First-principles data

Ag3Au4Sn2 (P-1) was studied in r²SCAN, where its formation energy equals -0.03 eV per atom. Ba$_{2}$Zr$_{3}$S$_{8}$ (C2/m) (at a temperature of 300 K) was studied in r²SCAN+rVV10, where its lattice thermal conductivity within one 100 nm grain (a) equals 1.4 W/(m K), its lattice thermal conductivity within one 100 nm grain (b) equals 1.5 W/(m K) and its lattice thermal conductivity within one 100 nm grain (c) equals 2.0 W/(m K). NaBeMnSe$_{3}$ (Cmcm) was studied in HSE, where its theoretical band gap equals 0.00 eV. Within r²SCAN, PbCr$_{4}$S$_{8}$ (F-43m) is found to have a share of the positive part of the expansion at 300 K that modes with a negative Grüneisen parameter cancel, by r2SCAN of 2 % and a mean linear thermal expansion at 300 K in the full quasi-harmonic approximation by r2SCAN of 9.7 10⁻⁶/K.